DFT results

orthorhombic BaLuCuTe$_2$Se (space group Cmcm) was studied in r²SCAN+rVV10, where its Lu quadrupolar coupling magnitude equals 146 MHz, its highest nuclear quadrupole resonance frequency of lutetium equals 31.3 MHz, its main component V$_{zz}$ of the EFG tensor at Cu equals 0.29 ×10²¹ V/m², its η$_Q$(Cu) equals 0.17, its Cu quadrupolar coupling magnitude equals 1.52 MHz and its highest nuclear quadrupole resonance frequency of copper equals 0.764 MHz.

Within r2SCAN meta-GGA, monoclinic RuSbS (space group P2$_1$/c) is found to have a Sb quadrupolar coupling magnitude of 505 MHz, a highest nuclear quadrupole resonance frequency of antimony of 151 MHz, a main component V$_{zz}$ of the EFG tensor at S of -3.98 ×10²¹ V/m², a η$_Q$(S) of 0.37, a S quadrupolar coupling magnitude of 6.68 MHz and a highest nuclear quadrupole resonance frequency of sulfur of 3.41 MHz.

Within r2SCAN meta-GGA, orthorhombic Mg$_{14}$ZrGa (space group Amm2) is found to have a Ga quadrupolar coupling magnitude of 35.6 MHz and a highest nuclear quadrupole resonance frequency of gallium of 17.8 MHz.

tetragonal Hf$_2$CuSb$_3$ (space group P$\bar{4}$m2) was studied in r2SCAN meta-GGA, where its Cu quadrupolar coupling magnitude equals 19.0 MHz and its highest nuclear quadrupole resonance frequency of copper equals 9.48 MHz.

Within r2SCAN meta-GGA, Ta6CrRu (space group I4/mmm) is found to have a Ru quadrupolar coupling magnitude of 7.89 MHz and a highest nuclear quadrupole resonance frequency of ruthenium of 2.37 MHz.

hexagonal Hf$_6$CrAl$_2$ (space group P$\bar{6}$2m) was studied in r2SCAN meta-GGA, where its Al quadrupolar coupling magnitude equals 11.2 MHz and its highest nuclear quadrupole resonance frequency of aluminum equals 3.35 MHz.

tetragonal LiMnO2 (space group I41/amd) was studied in r²SCAN+U, where its Mn quadrupolar coupling magnitude equals 12.7 MHz, its highest nuclear quadrupole resonance frequency of manganese equals 3.69 MHz, its main component V$_{zz}$ of the EFG tensor at O equals -2.64 ×10²¹ V/m², its η$_Q$(O) equals 0.82, its O quadrupolar coupling magnitude equals 1.63 MHz and its highest nuclear quadrupole resonance frequency of oxygen equals 0.445 MHz.

tetragonal ordered Mg$_2$Ge$_{0.5}$Si$_{0.5}$ (space group P4/mmm) was studied in r2SCAN meta-GGA, where its Ge quadrupolar coupling magnitude equals 1.09 MHz, its highest nuclear quadrupole resonance frequency of germanium equals 0.182 MHz, its main component V$_{zz}$ of the EFG tensor at Si equals -0.083 ×10²¹ V/m² and its η$_Q$(Si) equals 0.00.

Within r²SCAN+rVV10, monoclinic Tl$_2$(SH)Cl (space group P2$_1$/m) is found to have a S quadrupolar coupling magnitude of 26.7 MHz, a highest nuclear quadrupole resonance frequency of sulfur of 13.3 MHz, a main component V$_{zz}$ of the EFG tensor at Cl of 1.97 ×10²¹ V/m², a η$_Q$(Cl) of 0.21, a Cl quadrupolar coupling magnitude of 3.89 MHz and a highest nuclear quadrupole resonance frequency of chlorine of 1.96 MHz.

rhombohedral SrMg$_2$Ga$_4$Al (space group R$\bar{3}$m) was studied in r2SCAN meta-GGA, where its Mg quadrupolar coupling magnitude equals 2.26 MHz, its highest nuclear quadrupole resonance frequency of magnesium equals 0.679 MHz, its main component V$_{zz}$ of the EFG tensor at Al equals -2.63 ×10²¹ V/m², its η$_Q$(Al) equals 0.00, its Al quadrupolar coupling magnitude equals 9.31 MHz and its highest nuclear quadrupole resonance frequency of aluminum equals 2.79 MHz.

Within r²SCAN+U, rhombohedral LiCo(CO$_3$)$_2$ (space group R$\bar{3}$) is found to have an O quadrupolar coupling magnitude of 7.72 MHz and a highest nuclear quadrupole resonance frequency of oxygen of 2.08 MHz.

Within r2SCAN meta-GGA, cubic La$_6$Sb$_4$O$_{12}$Se$_3$ (space group Fd$\bar{3}$m) is found to have a Sb quadrupolar coupling magnitude of 446 MHz, a highest nuclear quadrupole resonance frequency of antimony of 134 MHz, a main component V$_{zz}$ of the EFG tensor at O of 6.57 ×10²¹ V/m², a η$_Q$(O) of 0.13, an O quadrupolar coupling magnitude of 4.07 MHz and a highest nuclear quadrupole resonance frequency of oxygen of 1.22 MHz.

Within r2SCAN meta-GGA, monoclinic LiSrB$_3$S$_6$ (space group Cc) is found to have a Sr quadrupolar coupling magnitude of 19.1 MHz and a highest nuclear quadrupole resonance frequency of strontium of 3.06 MHz.

Within r2SCAN meta-GGA, orthorhombic Zr$_3$BN (space group Cmcm) is found to have a N quadrupolar coupling magnitude of 0.416 MHz and a highest nuclear quadrupole resonance frequency of nitrogen of 0.326 MHz.

CaCuCrTe3 (space group P21/m) was studied in r²SCAN+rVV10, where its Cu quadrupolar coupling magnitude equals 7.17 MHz, its highest nuclear quadrupole resonance frequency of copper equals 4.01 MHz, its main component V$_{zz}$ of the EFG tensor at Cr equals -0.97 ×10²¹ V/m², its η$_Q$(Cr) equals 0.99, its Cr quadrupolar coupling magnitude equals 3.50 MHz and its highest nuclear quadrupole resonance frequency of chromium equals 2.01 MHz.

Within r2SCAN meta-GGA, tetragonal Ba$_2$ZnGa$_3$Sn$_4$ (space group P$\bar{4}$m2) is found to have a Zn quadrupolar coupling magnitude of 1.83 MHz and a highest nuclear quadrupole resonance frequency of zinc of 0.548 MHz.

Within r2SCAN meta-GGA, Fe6NiGe (space group C2/m) is found to have a Ge quadrupolar coupling magnitude of 5.85 MHz and a highest nuclear quadrupole resonance frequency of germanium of 0.975 MHz.

orthorhombic Ti$_4$ZnBi (space group Cmmm) was studied in r2SCAN meta-GGA, where its Bi quadrupolar coupling magnitude equals 49.7 MHz and its highest nuclear quadrupole resonance frequency of bismuth equals 7.75 MHz.

Within r2SCAN meta-GGA, Mg2Al3Ge (space group R-3m) is found to have an Al quadrupolar coupling magnitude of 4.01 MHz, a highest nuclear quadrupole resonance frequency of aluminum of 1.16 MHz, a main component V$_{zz}$ of the EFG tensor at Ge of -2.10 ×10²¹ V/m², a η$_Q$(Ge) of 0.00, a Ge quadrupolar coupling magnitude of 9.94 MHz and a highest nuclear quadrupole resonance frequency of germanium of 1.66 MHz.

orthorhombic Ta$_2$VRu$_3$ (space group Cmmm) was studied in r2SCAN meta-GGA, where its V quadrupolar coupling magnitude equals 0.954 MHz and its highest nuclear quadrupole resonance frequency of vanadium equals 0.199 MHz.

tetragonal LaCuAl$_2$Si (space group I4mm) was studied in r2SCAN meta-GGA, where its Cu quadrupolar coupling magnitude equals 3.83 MHz, its highest nuclear quadrupole resonance frequency of copper equals 1.91 MHz, its main component V$_{zz}$ of the EFG tensor at Al equals 2.18 ×10²¹ V/m², its η$_Q$(Al) equals 0.26, its Al quadrupolar coupling magnitude equals 7.71 MHz and its highest nuclear quadrupole resonance frequency of aluminum equals 2.28 MHz.

cubic Sr$_3$Pd$_6$Al$_2$ (space group Im$\bar{3}$m) was studied in r2SCAN meta-GGA, where its Pd quadrupolar coupling magnitude equals 175 MHz, its highest nuclear quadrupole resonance frequency of palladium equals 51.1 MHz, its main component V$_{zz}$ of the EFG tensor at Al equals 3.52 ×10²¹ V/m², its η$_Q$(Al) equals 0.00, its Al quadrupolar coupling magnitude equals 12.5 MHz and its highest nuclear quadrupole resonance frequency of aluminum equals 3.74 MHz.

cubic Ba$_2$ZnRhO$_6$ (space group Fm$\bar{3}$m) was studied in r2SCAN meta-GGA, where its Zn quadrupolar coupling magnitude equals 0.172 MHz, its highest nuclear quadrupole resonance frequency of zinc equals 0.052 MHz, its main component V$_{zz}$ of the EFG tensor at Rh equals 0.029 ×10²¹ V/m², its η$_Q$(Rh) equals 0.00, its main component V$_{zz}$ of the EFG tensor at O equals 10.4 ×10²¹ V/m² and its η$_Q$(O) equals 0.00.

LaZnIn5 (space group P4/mmm) was studied in r2SCAN meta-GGA, where its Zn quadrupolar coupling magnitude equals 1.31 MHz and its highest nuclear quadrupole resonance frequency of zinc equals 0.394 MHz.